Simulation summary

| compound | symmetry | theory | remark | result |
|---|---|---|---|---|
| InGaAsSb | P3m1, #156 | PBEsol | - | unit cell volume 114.0 Å³; number of formula units Z 1; volume per atom 28.50 Å³ |
| Co5Ga | C2/m, #12 | r2SCAN | - | unit-cell volume (Z = 2) 135.4 Å³ |
| Pt3Co3Al2 | Pmmm, #47 | PET-OMat-S (machine-learned potential) | - | unit cell volume (8 atoms) 107.1 Å³ |
| TiIrMgAl | F-43m | PET-MAD-S 1.6 (machine-learned potential) | - | unit cell volume 243.3 Å³; number of formula units Z 4 |
| RuW2NbO8 | Cmmm, #65 | PBEsol | - | conventional cell volume (24 atoms) 264.4 Å³ |
| Sr2HfTiO6 | P4/mmm | PBEsol | - | unit cell volume 128.1 Å³; number of atoms in the cell 10 |
| Li2NiIn | F-43m | r2SCAN | - | volume of the conventional unit cell (16 atoms) 234.3 Å³; volume per atom 14.64 Å³ |
| InAl4P3Bi2 | R3m, #160 | r2SCAN | - | unit-cell volume (hexagonal axes) 774.6 Å³; number of atoms in the cell 30 |
| Ba2SiSe4 | P21/m, #11 | PBEsol | - | volume of the unit cell 409.2 Å³; number of formula units Z 2 |
| V9W4 | R-3m, #166 | r2SCAN | doubtful | volume of the unit cell (hexagonal axes) 550.9 Å³; number of formula units Z 3 |
| silicon disulfide | P42/nmc, #137 | r2SCAN+D3(BJ) | - | unit cell volume (6 atoms) 124.2 Å³; volume per atom 20.70 Å³ |
| TiTaMoAl | F-43m, #216 | PBEsol | - | unit cell volume 256.3 Å³; number of atoms in the cell 16 |